Formula & Space group & Method & Largest instantaneous local moment along one axis by DMFT [μB] & Paramagnet's largest lasting local moment along one axis by DMFT [μB] & Paramagnet's gap by DMFT [eV] \\
\hline
Ba$_2$MnO$_4$ & I4/mmm, #139 & PBEsol+DMFT at 600 K, paramagnetic & 3.18 & 2.97 & 1.1 \\